Q: What does HSE give for PbU4O12 in C2/m?
A: The calculated minimum direct band gap is 2.96 eV.

Q: What does v2-sregTM give for O4 Rb3 Rh1 in I4/mmm (-3% axial strain in the [100] direction)?
A: The net spin moment is 0.2 μB/atom.

Task: estimate the r2SCAN+rVV10 result for Ba5Sb4(001) covered by TiW(100) [bcc (100)] (remark: this method failed a lab check: work of separation).
Answer: ideal work of separation 1.37 J m-2

Task: estimate the r²SCAN result for Al4 Au3 La2 Si1 in P-4m2.
Answer: ⟨ε_2^inter⟩ (800–2500 nm) 32

Task: estimate the r²SCAN result for Co6 Hf2 Mn1 in Fmmm.
Answer: magnitude of the Mn quadrupole coupling constant 44.0 MHz and highest ν_NQR(Mn) 12.0 MHz

Q: What does r2SCAN+U+rVV10 give for CsZn2CrBr8 in R-3?
A: The ΔH_f is -1.2 eV per atom.

Task: estimate the r2SCAN+U result for BaMn(SeO4)2 in R-3 (at 600 K).
Answer: percentage ratio of third-order to harmonic forces under classical thermal sampling 22, 4ph percentage of the scattering rate of heat-carrying modes 21 and off-diagonal contribution to lattice thermal conductivity in percent 39

Q: What does r2SCAN + spin-orbit coupling give for electrons as charge carriers in O6 Sb2 U1 in C2/m (remark: The undoped crystal's own electrons and holes change the coefficient by 10 μV/K or more up to 10¹⁹ per cm³ at 900 K, and the second set's often at heavier doping and lower temperature too. Those values, of which some even have their sign reversed, hang on the gap, and on giving electrons and holes the same relaxation time. r2SCAN usually makes a gap too narrow. HSE06 gives these bands a gap of 2.43 eV; The electrons are so heavy that they may hop rather than move in bands, which the calculation assumes)?
A: The thermopower S with 1e+18 carriers/cm³ at room temperature is -804 μV/K, the thermopower S with 1e+19 carriers/cm³ at room temperature is -605 μV/K, the thermopower S with 1e+20 carriers/cm³ at room temperature is -406 μV/K and the thermopower S with 1e+21 carriers/cm³ at room temperature is -203 μV/K.

Task: estimate the r²SCAN result for Ca1 O4 Rb2 Sn1 in I-4.
Answer: V_zz at the O nucleus 8.11 ×10²¹ V/m², EFG asymmetry parameter η at the O site 0.31, magnitude of the O quadrupole coupling constant 5.02 MHz and highest ν_NQR(O) 1.48 MHz

Q: What does r²SCAN give for Ca1 Cu6 Sb4 in P-6?
A: The imaginary dielectric function ε_2 (interband only) at 3 eV is 17 and the imaginary dielectric function ε_2 (interband only) at 5 eV is 7.3.

Task: estimate the r2SCAN+D3(BJ) result for a V_Na (q = 0) center in Al1 H6 Na1 Rb2 in Fm-3m (40-atom cell, μ_i = μ_i(pure element)).
Answer: ΔE_f 3.0 eV

Q: What does r²SCAN give for thorium in Im-3m?
A: The reflectance dip wavelength is 610 nm and the reflectivity at the dip wavelength is 73 %.

Q: What does DFT-LDA give for TaP in I41md (+2% uniaxial strain along [001], other dimensions held)?
A: The E_strained − E_unstrained is 5.655 meV/atom and the σ_uniaxial (tensile > 0) is 5.849 GPa.

Task: estimate the r2SCAN+rVV10 result for C14H14CdN4S2 in P21/c.
Answer: V_zz at the Cd nucleus 8.50 ×10²¹ V/m², EFG asymmetry parameter η at the Cd site 0.16, V_zz at the S nucleus 21.3 ×10²¹ V/m², EFG asymmetry parameter η at the S site 0.28, magnitude of the S quadrupole coupling constant 35.8 MHz and highest ν_NQR(S) 18.1 MHz

Task: estimate the GGA-PBE result for Cr3 Ga2 Y1 in P6/mmm.
Answer: net spin moment 0.6 μB/atom

Task: estimate the r2SCAN+rVV10 result for Th(SO4)2·9H2O in P21/m.
Answer: E_hull 0.0 meV/atom, crystal binding energy relative to isolated atoms 4.14 eV per atom, crystallographic density D_x 2.85 g/cm^3 and DFT+SOC formation energy -1.431 eV per atom
In the lab, Th(SO4)2(H2O)9 (monoclinic) shows a density of 2.8 g/cm³.

Q: What does HSE give for Li2CdSiSe4 in I-4 (-2.4% uniaxial strain along [100], other dimensions held)?
A: The lowest q = 0 optical phonon frequency ν_opt (minus sign if imaginary) is 58.99 cm^-1.

Q: What does r2SCAN+rVV10 with HSE06 band edges give for a V_Ba center in barium disulfide in C2/c (remark: further charges may be stable)?
A: The unpaired electron count at charge +2 is 0.00, the unpaired electron count at charge 0 is 2, the unpaired electron count at charge -1 is 1 and the unpaired electron count at charge -2 is 0.00.

Task: estimate the r2SCAN+U result for Fe1 Mo1 Nb1 O6 in P42nm.
Answer: Néel temperature T_N 86 K, mean-field critical temperature 148 K, Θ_CW -16 K, bandwidth of the spin-wave dispersion 83 meV, maximum spin wave speed c_max 5.9 km s⁻¹ and minimum spin-wave velocity 3.6 km s⁻¹

Q: What does r2SCAN+rVV10 give for a V_Cd (q = 0) center in Cd2 Mg3 Te6 Zn1 in P-4m2 (supercell size: 48 atoms) (remark: doubtful)?
A: The net spin magnetic moment per cell is 0.244 μ_B and the maximum atom-resolved spin moment is 0.091 μ_B.

Task: estimate the r2SCAN+rVV10 result for C6H16Br4CuN2 in P-1.
Answer: net spin moment 0.0 μB/atom

Q: What does r²SCAN give for Ce3 La4 N8 Y1 in R-3m?
A: The net spin moment is 0.1 μB/atom.

Task: estimate the optB86b-vdW result for Ni3 Ta1 in P63/mmc.
Answer: density of electronic states g(E) within roughly 0.2 eV on either side of the Fermi level 0.505 states/eV per atom

Q: What does r2SCAN+SOC give for Ag3 P2 Pt3 Y2 in Fmm2?
A: The density of electronic states g(E) within roughly 0.4 eV on either side of the Fermi level is 0.369 states/eV per atom and the ΔH_mix relative to YPt3P (P4mm) and YAg3P (P4mm) is 97.27 meV/atom.